Within PET-OMat-S (machine-learned potential), intermetallic BaAl<sub>4</sub> (space group I4/mmm) is found to have a unit cell volume (10 atoms) of 237.5 Å³. intermetallic ZrAuPb (space group P-6m2) was studied in r2SCAN+SOC, where its unit cell volume equals 130.5 Å³ and its number of atoms in the cell equals 6. Within SevenNet-0 (machine-learned potential), intermetallic ZrPt<sub>2</sub>In (space group P4<sub>2</sub>/mmc) (remark: doubtful: it relaxed to a cell whose proportions differ from the given one's by over 8%) is found to have a unit cell volume (16 atoms) of 297.5 Å³. cobalt nickel silicide (Co<sub>4</sub>NiSi<sub>10</sub>) (space group C2/m) was studied in r²SCAN, where its unit cell volume equals 376.8 Å³ and its number of formula units Z equals 2. Within r2SCAN+rVV10, zinc blende indium arsenide (space group F-43m) is found to have a unit cell volume of 225.2 Å³ and a number of formula units Z of 4. tantalum niobium oxide (TaNbO<sub>5</sub>) (space group C2/m) was studied in PET-OMat-S (machine-learned potential), where its unit cell volume equals 400.1 Å³, its number of formula units Z equals 4 and its volume per atom equals 14.29 Å³. Li2MgAs2 (space group Cm) was studied in r2SCAN+rVV10, where its unit cell volume (20 atoms) equals 361.0 Å³. MgCa3O4 (space group Cmmm) was studied in PET-OMat-S (machine-learned potential), where its unit cell volume equals 209.3 Å³ and its number of atoms in the cell equals 16. ZrTiO4 (space group Pc) was studied in r2SCAN+rVV10, where its unit cell volume equals 130.6 Å³ and its number of atoms in the cell equals 12. Hg2SeTe (space group P3m1) was studied in GGA-PBE, where its unit cell volume equals 135.5 Å³ and its number of atoms in the cell equals 4. Ru2NbGe (space group I4/mmm) was studied in r²SCAN, where its unit cell volume (Z = 2) equals 117.7 Å³. Within r²SCAN, PbIn<sub>2</sub>Ti<sub>3</sub>Hf<sub>4</sub>B<sub>6</sub>N<sub>2</sub> (space group P3m1) is found to have a unit cell volume of 238.9 Å³ and a number of atoms in the cell of 18.